DFT results

film of CoGa on a-HfO2
functional: r²SCAN
remark: a learned potential made the glass; this method failed a lab check: effective work function on HfO₂
effective work function: 3.884 eV

Ba0.5Sr0.5Ti0.5Ge0.5O3/K0.5Ag0.5TaO3 on SrTiO3(001)
functional: a dielectric-dependent hybrid with spin–orbit coupling
remark: this method failed a lab check: barrier for electrons
electron barrier from the first layer into the second: -0.936 eV

La2CoPt (No. 38)
functional: r²SCAN
field gradient Vzz (Co): 5.19 ×10²¹ V/m²
quadrupole coupling size (Co): 52.7 MHz
highest NQR line (Co): 11.3 MHz

Pb0.5Sr0.5HfO3/Y0.5Bi0.5Sc0.25In0.75O3 interface (substrate: Pb0.5Sr0.5HfO3(001))
functional: a dielectric-dependent hybrid with spin–orbit coupling
hole barrier from the first layer into the second: 0.048 eV
computed first layer's gap: 4.271 eV
computed second layer's gap: 4.090 eV

HfZr3Pt2 (No. 99)
functional: r²SCAN
remark: metallic, and in good metals electrons carry most of the heat
bulk over shear modulus: 2.46
longitudinal sound speed: 4.42 km/s
transverse sound speed: 2.27 km/s
mean sound speed: 2.54 km/s
Debye temperature: 280 K
minimum lattice thermal conductivity: 0.68 W/(m K)

La2Ni2Ga (No. 127)
functional: r²SCAN
remark: elastically unstable
density: 7.30 g/cm³

Tl3VO4 (No. 44), holes
functional: HSE06 with spin–orbit coupling
Seebeck coefficient at 300 K (doping 1e+18 per cm³): 549 μV/K
Seebeck coefficient at 300 K (doping 1e+19 per cm³): 352 μV/K
Seebeck coefficient at 300 K (doping 1e+20 per cm³): 172 μV/K
Seebeck coefficient at 300 K (doping 1e+21 per cm³): 68 μV/K

Bi3SbO7 (No. 2), electrons
functional: HSE06 with spin–orbit coupling
Seebeck coefficient at 900 K (doping 1e+18 per cm³): -690 μV/K
Seebeck coefficient at 900 K (doping 1e+19 per cm³): -492 μV/K
Seebeck coefficient at 900 K (doping 1e+20 per cm³): -296 μV/K
Seebeck coefficient at 900 K (doping 1e+21 per cm³): -114 μV/K